First-principles data

Task: estimate the DFT-PBEsol result for PtPdTe4 (P2_1/c).
Answer: unit cell volume 287.7 Å³ and number of atoms in the cell 12

Q: What does DFT-r2SCAN give for Ti2Ge (I4/mmm)?
A: The unit cell volume is 195.4 Å³ and the number of formula units Z is 4.

Task: estimate the r2SCAN+U result for MnCrF6 (P-1).
Answer: unit-cell volume 95.04 Å³ and number of atoms in the cell 8

Q: What does r2SCAN+rVV10 give for Mg2HgTe3 (Cc)?
A: The unit cell volume (Z = 4) is 811.4 Å³.

Task: estimate the PET-MAD-S 1.6 (machine-learned potential) result for PtZnSn2 (P-3m1).
Answer: unit cell volume (Z = 1) 84.64 Å³

Q: What does SevenNet-l3i5 (machine-learned potential) give for Ga3AlN4 (Cm)?
A: The volume of the unit cell is 183.2 Å³ and the number of formula units Z is 2.

Task: estimate the DFT (LDA) result for Mg2ZnO3 (I4/mmm).
Answer: conventional cell volume 112.1 Å³, number of atoms in the cell 12 and volume per atom 9.342 Å³

Task: estimate the DFT-PBEsol result for Ta2Pd (I4/mmm).
Answer: volume of the unit cell 98.75 Å³ and number of atoms in the cell 6

Task: estimate the MACE-MPA-0 (machine-learned potential) result for RbLiMgO2 (C2/m).
Answer: cell volume (20 atoms) 294.4 Å³

Q: What does DFT-r2SCAN give for HMnOF (Cmc2_1)?
A: The volume of the conventional unit cell is 178.8 Å³, the number of formula units Z is 4 and the volume per atom is 11.17 Å³.

Task: estimate the DFT-PBE result for Al6As2PSb3 (P31m).
Answer: cell volume (12 atoms) 314.4 Å³

Task: estimate the PBE+D3(BJ) result for beta-indium monoselenide.
Answer: unit-cell volume (8 atoms) 236.3 Å³

Q: What does DFT-r2SCAN give for KAgAc2Se4 (R-3m)?
A: The unit cell volume (hexagonal axes, Z = 3) is 759.1 Å³ and the volume per atom is 31.63 Å³.

Q: What does r2SCAN+rVV10 give for ScAlRhTa3O6F12 (P3)?
A: The cell volume is 307.7 Å³ and the number of atoms in the cell is 24.

Q: What does DFT (LDA) give for Al5P2As2Sb (R3m)?
A: The cell volume (hexagonal axes) is 684.5 Å³, the number of atoms in the cell is 30 and the volume per atom is 22.82 Å³.

Q: What does DFT-HSE06 give for barium metavanadate (Pbam)?
A: The volume of the unit cell (Z = 2) is 239.1 Å³.

Q: What does DFT-PBEsol give for Al8AsPSb6 (Amm2)?
A: The volume of the unit cell is 870.7 Å³ and the number of atoms in the cell is 32.

Task: estimate the DFT-PBEsol result for La2ScAlO6 (P-6m2).
Answer: cell volume V 140.8 Å³ and number of atoms in the cell 10

Task: estimate the r2SCAN+rVV10 result for NaSb2F9 (P3c1).
Answer: volume of the conventional unit cell 373.2 Å³ and number of atoms in the cell 24

Q: What does r2SCAN+rVV10 give for Ga3O3(AsO4) (R3m)?
A: The unit cell volume (hexagonal axes) is 379.5 Å³, the number of atoms in the cell is 33 and the volume per atom is 11.50 Å³.

Q: What does SevenNet-l3i5+D3(BJ) (machine-learned potential) give for Ac2HfN2S2 (I4/mmm)?
A: The unit cell volume is 270.0 Å³ and the number of atoms in the cell is 14.

Task: estimate the PET-OMat-S (machine-learned potential) result for Ce3In (Pm-3m).
Answer: unit cell volume (4 atoms) 113.2 Å³

Task: estimate the DFT-PBEsol result for IrCo2NiGa4 (R-3m).
Answer: volume of the conventional unit cell (hexagonal axes, Z = 3) 294.3 Å³ and volume per atom 12.26 Å³

Q: What does DFT-PBEsol give for VGeGa (Fdd2)?
A: The unit cell volume is 343.4 Å³, the number of atoms in the cell is 24 and the volume per atom is 14.31 Å³.

Q: What does MACE-MPA-0+D3(BJ) (machine-learned potential) give for Ca2CdAsBi (Cmc2_1)?
A: The unit cell volume (Z = 4) is 541.3 Å³ and the volume per atom is 27.06 Å³.

Task: estimate the DFT-r2SCAN result for Zn2MoO5 (P2_12_12_1).
Answer: volume of the unit cell 437.1 Å³, number of formula units Z 4 and volume per atom 13.66 Å³

Q: What does vdW-DF-cx give for K2MgF4 (I4/mmm)?
A: The unit-cell volume (14 atoms) is 214.9 Å³ and the volume per atom is 15.35 Å³.

Task: estimate the DFT-PBEsol result for Li2LaPd2 (I4/mmm).
Answer: unit cell volume (10 atoms) 189.8 Å³

Q: What does DFT-r2SCAN give for Ba2ZrPbO6 (Fm-3m)?
A: The unit cell volume (Z = 4) is 611.7 Å³.

Task: estimate the PET-OMat-S (machine-learned potential) result for Y2Fe4Si3Ge (Amm2).
Answer: volume of the unit cell 303.5 Å³ and number of formula units Z 2

Q: What does r2SCAN+D3(BJ) give for Zn2Al2Se5 (P-3m1)?
A: The conventional cell volume is 199.3 Å³ and the number of formula units Z is 1.

Task: estimate the PET-MAD-S 1.6 (machine-learned potential) result for TaNbSi2 (R-3m).
Answer: cell volume V (hexagonal axes) 200.7 Å³, number of formula units Z 3 and volume per atom 16.73 Å³